Computed values

Formula & Space group & Case & Method & Remark & Result \\
\hline
Li3Si9B36C & R3m, No. 160 & - & DFT-r2SCAN & - & free-carrier plasma frequency 1.89 eV; rms electron group velocity at E_F 2.21 ×10⁵ m/s; interconnect figure of merit ρλ 33.0 ×10⁻¹⁶ Ω m²; smallest principal plasma frequency 1.66 eV; max. plasma freq. 1.99 eV; product of bulk resistivity and mean free path (ρ_0λ) along the optimal axis 30.1 ×10⁻¹⁶ Ω m² \\
indium tungsten oxide (In6WO12) & R-3, No. 148 & (11-20) facet, top layer In, then O, O, In and O, from the bulk band edges & DFT-r2SCAN & - & surface EA 3.43 eV \\
yttrium scandium tungsten carbide (YScW2C3) & Cm, No. 8 & - & DFT-r2SCAN & - & unscreened plasma energy of the conduction electrons 3.11 eV; lowest unscreened intraband plasma energy over electric-field directions 2.41 eV; position of the lowest plasmon resonance 19.80 eV; localized surface plasmon resonance quality factor −ε_1/ε_2 at 633 nm 0.03; total solar absorptance of an opaque surface 48 %; visible light transmission (VLT) through a 10 nm film 36 % \\
Ni2Zn13 intermetallic & P-1, No. 2 & - & DFT-r2SCAN & - & maximum ρλ over the transport axes 14.4 ×10⁻¹⁶ Ω m² \\
(H3O)LiSO4 & Pna21 & holes & r2SCAN+SOC & The holes are so heavy that they may hop rather than move in bands, which the calculation assumes & Seebeck coefficient at 600 K and a carrier concentration of 1e+18 cm⁻³ 826 uV/K; Seebeck coefficient at 600 K and a carrier concentration of 1e+19 cm⁻³ 627 uV/K; Seebeck coefficient at 600 K and a carrier concentration of 1e+20 cm⁻³ 429 uV/K; Seebeck coefficient at 600 K and a carrier concentration of 1e+21 cm⁻³ 230 uV/K \\
Mg4Pd2In5 & P2/m & - & DFT-r2SCAN & - & N(E_F) 0.32 per eV per atom \\
Fe5Ir4 & I4/mmm & - & DFT-PBEsol & not the ground state & lattice parameter a 7.796 Å; cell parameter along the c axis 3.614 Å; ρ 15.85 g/cm3; average nearest-neighbour interatomic distance 2.550 Å; min. Fe–1NN distance 2.521 Å; first-shell Fe bond distance (max.) 2.637 Å \\
CuCF6 & P21, No. 4 & - & r2SCAN+rVV10 & - & magnetic moment per atom 0.00 μB per atom \\